First-principles data

## In3Ga3As4Bi2 in P3m1, trigonal
PBEsol results
cell volume: 340.5 Å³
number of atoms in the cell: 12

## Mg2Pb4S5Se in P3m1
PBE results
conventional cell volume (12 atoms): 380.9 Å³
volume per atom: 31.74 Å³

## BrCl3O in P21
rev-vdW-DF2 results
conventional cell volume: 264.3 Å³
number of formula units Z: 2
volume per atom: 26.43 Å³

## Co2P in Pnma, orthorhombic
MACE-MPA-0 (machine-learned potential) results
unit-cell volume: 126.8 Å³
number of atoms in the cell: 12

## Sb3AsNb4O16 in P1, triclinic
N12 results
cell volume (24 atoms): 329.5 Å³

## Rb2CoBr2F2 in C2/m, monoclinic
r²SCAN+U+rVV10 results
unit cell volume: 338.1 Å³
number of atoms in the cell: 14

## In3GaN4 in I-42m, tetragonal
r2SCAN results
unit-cell volume: 231.8 Å³
number of formula units Z: 2

## BaMnCu2Ge in P4/nmm, tetragonal
r2SCAN results
conventional cell volume: 202.9 Å³
number of atoms in the cell: 10
volume per atom: 20.29 Å³